Simulation summary

compound  space group  system  functional  remark  result
Ni2 Sc5 Si1  I4/mcm, no. 140  -  r2SCAN meta-GGA  -  interband ε2 (3 eV) 14; interband ε2 (5 eV) 6.8
dipotassium ferrate  Cmcm, no. 63  -  DFT (PBEsol)  doubtful  hole mass (harmonic mean over directions) 2.283 m_e
Cr4 Cu1 Fe1 S8  F-43m, no. 216  (331) face, terminated by Cr (out of 3 Cr) over half a plane of S, Cu, half a plane of S and 2 S, from the bulk band edges  r2SCAN meta-GGA  -  surface ionization energy 4.6 eV
Y8Se  P-62m  -  r2SCAN meta-GGA  -  magnetisation 0.006 T; spin polarisation at Fermi level 2 %
gamma-Nb4N3  -  -  r2SCAN meta-GGA  -  plasma energy 5.5 eV; root mean square Fermi speed 0.62 ×10⁶ m/s; coupling weighted logarithmic mean phonon energy 21 meV; coupling weighted root mean square phonon energy 30 meV; lambda times mean square phonon energy 780 meV²; phonon energy below which half of lambda lies 18 meV
As1 Ca1 Ru2 Si1  I4mm, no. 107  -  r2SCAN meta-GGA  -  shear modulus 70.9 GPa; Young's modulus 178 GPa; Poisson ratio 0.25; density 6.62 g/cm³; hydrostatic bulk modulus 116 GPa; universal anisotropy index 0.46
In3 Pd4 Sn1 Sr2  P-4m2, no. 115  -  r2SCAN meta-GGA  -  electrons per atom (filled shells, Sn 5s) 1.5; band centre from the Fermi level (filled shells, Sn 5s) -7.45 eV; electrons per atom (filled shells, Sn 5p) 2.9; band centre from the Fermi level (filled shells, Sn 5p) -2.70 eV
As3 B7 Sb4  R3, no. 146  (0001)-plane biaxial strain: -3.6%  HSE06 hybrid DFT  -  volume 15 Å³ per atom
Br7 Cd2 Cs2 Rb1  I4/mmm, no. 139  -  r2SCAN+rVV10  -  energy above hull 22 meV/atom; cohesive energy 2.84 eV/atom; density 4.44 g/cm³
Ga12 Pd1 U4  Im-3m, no. 229  -  r2SCAN meta-GGA  metallic, and in good metals electrons carry most of the heat  bulk over shear modulus 1.39; longitudinal sound speed 4.36 km/s; transverse sound speed 2.64 km/s; mean sound speed 2.92 km/s; Debye temperature 327 K; minimum lattice thermal conductivity 0.76 W/(m K)
Ge1 In1 O3  P-31m, no. 162  H interstitial defect (H_i)  HSE06 hybrid DFT  -  transition level above valence band (+1/0) 2.69 eV; transition level below conduction band (+1/0) 0.05 eV
SrTaNO2  Pmc21  +1% uniaxial strain along [010]  PET-MAD-S 1.6 (machine-learned potential)  -  energy relative to the unstrained cell 0.780 meV/atom; uniaxial stress, positive in tension 1.903 GPa
Rb4CuAgP2  C2/m  -  r2SCAN+rVV10  -  electrons per atom (filled shells, Rb 4p) 6.0; band centre from the valence band top (filled shells, Rb 4p) -12.28 eV; electrons per atom (filled shells, Cu 3d) 9.8; band centre from the valence band top (filled shells, Cu 3d) -2.05 eV; electrons per atom (filled shells, Ag 4d) 9.8; band centre from the valence band top (filled shells, Ag 4d) -4.35 eV
Cr1 La1 O6 W1  P-31c, no. 163  -  r2SCAN+U  -  magnetisation 0.29 T
B1 Hf1 Ir6 Zr1  F-43m, no. 216  -  BEEF-vdW  -  density of states within about 0.2 eV of the Fermi level 0.403 states/eV per atom
ordered In0.5Al0.5P  P-4m2, no. 115  In-site Cr (Cr_In)  HSE06 hybrid DFT  -  transition level above valence band (+1/0) 0.20 eV; transition level below conduction band (+1/0) 2.07 eV; transition level above valence band (0/-1) 1.04 eV; transition level below conduction band (0/-1) 1.23 eV; transition level above valence band (-1/-2) 2.16 eV; transition level below conduction band (-1/-2) 0.11 eV
Sr3In2Si2  Immm  -  r2SCAN meta-GGA  -  plasma frequency 2.41 eV; rms Fermi velocity 5.11 ×10⁵ m/s; resistivity times mean free path 44.2 ×10⁻¹⁶ Ω m²; lowest plasma frequency 0.90 eV; highest plasma frequency 3.04 eV; resistivity times mean free path along best axis 25.1 ×10⁻¹⁶ Ω m²
Al3 Hf4 Nb1  P4/mmm, no. 123  -  r2SCAN meta-GGA  -  mean interband ε2 from 800 to 2500 nm 34
Ba1 O11 Ta4  R32, no. 155  -  r2SCAN meta-GGA  -  formation energy -3.2 eV per atom
monoclinic hafnium dioxide  P21/c, no. 14  Mo interstitial defect (Mo_i)  DD-RSH-CAM  further charges may be stable  transition level above valence band (+6/+5) 0.85 eV; transition level below conduction band (+6/+5) 6.02 eV; transition level above valence band (+5/+4) 1.76 eV; transition level below conduction band (+5/+4) 5.11 eV; transition level above valence band (+4/+3) 2.64 eV; transition level below conduction band (+4/+3) 4.23 eV
Ca1 Mn2 O6 Y1  Pmn21, no. 31  -  r2SCAN+U  -  shear modulus 78.2 GPa; Young's modulus 206 GPa; Poisson ratio 0.32; density 5.15 g/cm³; hydrostatic bulk modulus 187 GPa; universal anisotropy index 0.41
Ta3S5  P1  -  r2SCAN with spin–orbit coupling  The undoped crystal's own electrons and holes change the coefficient by 10 μV/K or more up to 10²⁰ per cm³ at 300 K, up to 10²⁰ at 600 K and up to 10²⁰ at 900 K, and the second set's often at heavier doping and lower temperature too. Those values hang on the overlap, and on giving electrons and holes the same relaxation time. r2SCAN can close a real gap. HSE06 gives these bands no gap  undoped Seebeck coefficient (best conducting, 300 K) 18 μV/K; undoped Seebeck coefficient (best conducting, 600 K) 37 μV/K; undoped Seebeck coefficient (best conducting, 900 K) 70 μV/K; undoped Seebeck coefficient (second, 300 K) -18 μV/K; undoped Seebeck coefficient (second, 600 K) 10 μV/K; undoped Seebeck coefficient (second, 900 K) 34 μV/K
Ce5CmN6  C2/m, no. 12  -  r2SCAN meta-GGA  -  calculated band gap 0.0 eV
O13 Pb4 Sb1 Sn2 V1  P21, no. 4  -  r2SCANh  -  calculated band gap 2.5 eV